SnSbF5 [Cc] | r²SCAN | vibrational contribution to the entropy at 50 K 37.1 J/(mol K) | vibrational contribution to the entropy at 100 K 87.5 J/(mol K) | vibrational contribution to the entropy at 200 K 170.1 J/(mol K) | vibrational contribution to the entropy at 298 K 229.6 J/(mol K) | vibrational contribution to the entropy at 600 K 343.7 J/(mol K) | vibrational contribution to the entropy at 1000 K 431.2 J/(mol K)
Mn₂AlSi₂ (manganese aluminum silicide) [P3̄m1, No. 164] | PBEsol+DMFT (remark: not the ground state) | electronic specific heat coefficient Cel/T 44.290 mJ/(mol K²)
Heusler Fe₂TiSn | r²SCAN | molar heat capacity at constant volume at 50 K 18.4 J/(mol K) | molar heat capacity at constant volume at 100 K 55.6 J/(mol K) | molar heat capacity at constant volume at 200 K 84.8 J/(mol K) | molar heat capacity at constant volume at 298 K 92.4 J/(mol K) | molar heat capacity at constant volume at 600 K 98.0 J/(mol K) | molar heat capacity at constant volume at 1000 K 99.2 J/(mol K)
alpha-trizinc divanadate (Zn3V2O8) | r2SCAN, quasi-harmonic to first order, at constant pressure, with the electrons' part, if any | CP (r²SCAN, T = 300 K) 250 J/(mol K)
intermetallic Mg₅Pd₂ [P6₃/mmc, No. 194] | r²SCAN | convex hull distance ΔE_hull 0.0 meV per atom | cohesive energy of the solid 2.86 eV per atom | D(EF) 0.38 per eV per atom | band value of the electronic specific heat coefficient 6.23 mJ/(mol K²) | density 4.20 g cm⁻³
intermetallic MgAg₄ [C2/m, No. 12] | r²SCAN | convex hull distance ΔE_hull 28 meV per atom | cohesive energy of the solid 2.71 eV per atom | D(EF) 0.27 per eV per atom | band value of the electronic specific heat coefficient 3.20 mJ/(mol K²) | density 8.64 g cm⁻³
intermetallic Ir₅Pd [Cmmm, No. 65] | r²SCAN | convex hull distance ΔE_hull 91 meV per atom | cohesive energy of the solid 6.53 eV per atom | D(EF) 1.09 per eV per atom | band value of the electronic specific heat coefficient 15.48 mJ/(mol K²) | density 20.65 g cm⁻³ | formation enthalpy with spin-orbit coupling 0.081 eV per atom
neptunium trisulfide (NpS3) [P2₁/m, No. 11] | r2SCAN+rVV10 | convex hull distance ΔE_hull 0.0 meV per atom | cohesive energy of the solid 4.96 eV per atom | D(EF) 0.04 per eV per atom | band value of the electronic specific heat coefficient 0.40 mJ/(mol K²) | density 5.84 g cm⁻³ | formation enthalpy with spin-orbit coupling -1.406 eV per atom
La₃Ni₂S₆ (lanthanum nickel sulfide) [I4/mmm, No. 139], biaxially strained by +1.2% in the (001) plane | PBEsol+DMFT | electronic specific heat coefficient Cel/T 49.64 mJ/(mol K²)
PdAu₂Sn₂Sb₂ (palladium gold tin antimonide) [C2/m, No. 12] | r²SCAN | convex hull distance ΔE_hull 15 meV per atom | cohesive energy of the solid 3.43 eV per atom | D(EF) 0.43 per eV per atom | band value of the electronic specific heat coefficient 7.07 mJ/(mol K²) | density 10.01 g cm⁻³ | formation enthalpy with spin-orbit coupling -0.215 eV per atom
intermetallic ScCoIrSn [F4̄3m, No. 216] | r²SCAN | convex hull distance ΔE_hull 42 meV per atom | cohesive energy of the solid 5.39 eV per atom | D(EF) 0.27 per eV per atom | band value of the electronic specific heat coefficient 2.52 mJ/(mol K²) | density 10.73 g cm⁻³ | formation enthalpy with spin-orbit coupling -0.591 eV per atom
BiMgO2F [P4mm] | r2SCAN+rVV10 | molar heat capacity at constant volume at 50 K 21.5 J/(mol K) | molar heat capacity at constant volume at 100 K 46.0 J/(mol K) | molar heat capacity at constant volume at 200 K 81.5 J/(mol K) | molar heat capacity at constant volume at 298 K 100.0 J/(mol K) | molar heat capacity at constant volume at 600 K 117.5 J/(mol K) | molar heat capacity at constant volume at 1000 K 122.0 J/(mol K)
Mg₂LuAs₂ (magnesium lutetium arsenide) [P3̄m1, No. 164] | r²SCAN | lowest optical phonon frequency at Γ (imaginary shown as negative) 132.9 cm^-1 | average linear CTE at 300 K 13.04 10⁻⁶/K | Gruneisen gamma at 300 K 1.569 | Cp (300 K) 119.40 J/(mol K) | absolute entropy at 298.15 K 169.15 J/(mol K)
CsYbS₂ (cesium ytterbium sulfide) [R3̄m, No. 166] | r2SCAN+rVV10 | molar heat capacity at constant volume at 50 K 38.0 J/(mol K) | molar heat capacity at constant volume at 100 K 68.0 J/(mol K) | molar heat capacity at constant volume at 200 K 89.2 J/(mol K) | molar heat capacity at constant volume at 298 K 94.8 J/(mol K) | molar heat capacity at constant volume at 600 K 98.4 J/(mol K) | molar heat capacity at constant volume at 1000 K 99.2 J/(mol K)
Ti5Sn3S [P63/mcm] | r²SCAN | convex hull distance ΔE_hull 0.0 meV per atom | cohesive energy of the solid 4.72 eV per atom | D(EF) 0.61 per eV per atom | band value of the electronic specific heat coefficient 12.96 mJ/(mol K²) | density 6.49 g cm⁻³ | formation enthalpy with spin-orbit coupling -0.706 eV per atom
La₂CrPdAs₂O₂ [P4̄m2, No. 115] | r²SCAN | convex hull distance ΔE_hull 0.0 meV per atom | cohesive energy of the solid 5.44 eV per atom | D(EF) 0.38 per eV per atom | band value of the electronic specific heat coefficient 7.12 mJ/(mol K²) | density 6.85 g cm⁻³